Calculated properties

Within DFT-r2SCAN, trigonal SrMg<sub>2</sub>Sb<sub>2</sub> (No. 164) is found to have a hole mass (harmonic mean over directions) of 0.260 m_e.
hexagonal sodium phosphide was studied in CHGNet 0.3.0 (machine-learned potential), where its elastic constant C44 equals 6.00 GPa, its Poisson's ratio (Hill average) equals 0.361, its longitudinal speed of sound in a polycrystal equals 4.787 km/s, its transverse speed of sound in a polycrystal equals 2.233 km/s and its elastic Debye temperature equals 261.0 K.